First-principles data

crystalline Ni₃Ir/HfO₂, with 2 O/nm² at the interface / r2SCAN with HSE06 band edges (remark: a learned potential made the glass; doubtful) / hole injection barrier: 2.83 eV
Ru₅V [Cmmm, orthorhombic], lattice parameters set to VNi₅ values / PBEsol / calculated bandgap: 0.00 eV
RhMn₄S₈ [C2/m, monoclinic] / r²SCAN / single-axis rms displacement u_rms (Mn, 298 K): 0.087 Å / single-axis rms displacement u_rms (Rh, 298 K): 0.075 Å / single-axis rms displacement u_rms (S, 298 K): 0.086 Å
Pb₃Au [I4̄2m, tetragonal] / r²SCAN / spectral width of the indefinite-permittivity range: 0.00 eV / interband ε2 averaged over 800–2500 nm: 84
GaZn₂SrGe [I4mm, tetragonal] / PBEsol / elastic stiffness c33: 120.5 GPa / elastic stiffness c44: 51.91 GPa / unscreened plasma energy averaged over polarisation directions: 4.863 eV / ωp (basal plane): 5.335 eV / bare c-axis plasma frequency ωp,c: 3.745 eV / directionally averaged resistivity–mean free path product: 18.23 10⁻¹⁶ Ω m²
YC₈ [P6/mmm, hexagonal] / MACE-MPA-0 (machine-learned potential) / heat of formation: -0.07 eV/atom
TiCuNa₂O₄ [C2/c, monoclinic] / r2SCAN+U / calculated Eg^dir: 2.34 eV
RhYH₆ [R3̄m, rhombohedral] / PBEsol+U+SOC / calculated bandgap: 0.80 eV
C₁₅H₈FNO₂ [P1̄, triclinic] / r2SCAN+rVV10 shifted to the HSE06 gap / threshold energy for direct absorption of 1 per micrometer: 3.40 eV / calculated offset of the absorption onset above the band gap: 0.20 eV / threshold energy for direct absorption of 10 per micrometer: 3.40 eV / direct absorption coefficient at 589 nm: 0.00 per μm / maximum theoretical PV efficiency for a 0.5-micrometer-thick absorber (direct absorption only): 1.6 %
Zn₂Be₃S₅ [R3m, rhombohedral] / PET-OMat-S (machine-learned potential) / lowest optical phonon frequency at Γ (imaginary shown as negative): 59.23 1/cm
Al₂NbZr₃C₂ [P3̄m1, trigonal] / SevenNet-l3i5 (machine-learned potential) / atomic volume: 16.9 Å^3/atom
Mn6SbO12 [R-3], at 600 K / r2SCAN+U / median phonon MFP for thermal transport: 11 nm / median group velocity of heat-carrying phonons: 3.2 km s⁻¹ / median phonon lifetime (heat-carrying modes): 2.5 ps
FeTa₃ [P4/mmm, tetragonal] / r²SCAN / interband contribution to ε2 at 0.5 eV: 93 / interband contribution to ε2 at 0.75 eV: 60 / interband contribution to ε2 at 1 eV: 41 / interband contribution to ε2 at 1.25 eV: 38 / interband contribution to ε2 at 1.5 eV: 32 / interband contribution to ε2 at 2 eV: 21
MnCe₂N₃ [Immm, orthorhombic] / r²SCAN / bulk modulus B0: 159 GPa
MoSi2-type PdTi₂ [I4/mmm, tetragonal], (001) slab, Ti termination above Ti / r²SCAN / electron work function: 3.51 eV
CdAlAsSe [R3m], As vacancy / DD-RSH-CAM (remark: further charges may be stable) / (3+/+) level relative to the valence band maximum: 0.73 eV / (3+/+) level's depth below the conduction band minimum: 1.61 eV / (+/0) level relative to the valence band maximum: 1.44 eV / (+/0) level's depth below the conduction band minimum: 0.90 eV / (0/−) level relative to the valence band maximum: 1.75 eV / (0/−) level's depth below the conduction band minimum: 0.59 eV